First-principles data

ordered In0.25Ga0.75N (space group Cm), vanadium substituting for gallium, site 2a at 0.5 0 0.5
functional: HSE06
E(+/2+) - E_VBM: 0.82 eV
E_CBM - E(+/2+): 1.36 eV
E(0/+) - E_VBM: 1.65 eV
E_CBM - E(0/+): 0.53 eV

ZnBe3Te4 (space group P-43m), interstitial H
functional: r²SCAN with HSE06 band edges
E(-/+) - E_VBM: 0.75 eV
E_CBM - E(-/+): 1.96 eV

ordered Ga0.5Al0.5F3 (space group R-3), magnesium substituting for gallium
functional: r²SCAN with HSE06 band edges
remark: further charges may be stable
E(-/0) - E_VBM: 3.21 eV
E_CBM - E(-/0): 5.71 eV

scheelite-type LuVO4, chromium substituting for lutetium
functional: r²SCAN with HSE06 band edges
E(-/0) - E_VBM: 3.38 eV
E_CBM - E(-/0): 0.79 eV
E(3-/-) - E_VBM: 3.94 eV
E_CBM - E(3-/-): 0.23 eV